At the r2SCAN level, cubic antiperovskite La3AlN shows a phonon-limited resistivity at 300 K of 40.0 μΩ cm.
According to PBEsol + spin-orbit coupling, famatinite Cu3SbS4 has a phonon-limited resistivity at 300 K of 82.0 μΩ cm.
At the PBEsol + spin-orbit coupling level, LaIr2 [Fd-3m] shows a phonon-limited resistivity at 300 K of 120.0 μΩ cm.
At the r2SCAN level, C15 ScAl2 shows a phonon-limited resistivity at 300 K of 16.2 μΩ cm.
According to PBEsol, LaRuGe3 [I4mm] has a phonon-limited resistivity at 300 K of 25.1 μΩ cm.
At the r2SCAN level, NbPd2 [Immm] shows a phonon-limited resistivity at 300 K of 12.4 μΩ cm.
At the r2SCAN level, NbNi2Si2 [I4/mmm] shows a phonon-limited resistivity at 300 K of 27.6 μΩ cm.
At the PBEsol level, Ti2AuZn [I4/mmm] shows a phonon-limited resistivity at 300 K of 23.2 μΩ cm.